DFT results

With r2SCAN+rVV10, we obtain for a-Si–Al–Ca–O–N (18 at.% Si, 16.7 at.% Al, 9.2 at.% Ca, 28.1 at.% O and 28.1 at.% N) (remark: a learned potential made the glass) a Cahill-Pohl minimum thermal conductivity at 300 K of 1.4 W/(m K), a Cahill-Pohl minimum thermal conductivity at high temperature of 1.9 W/(m K), a longitudinal speed of sound of 8.21 km/s and a transverse speed of sound of 4.58 km/s.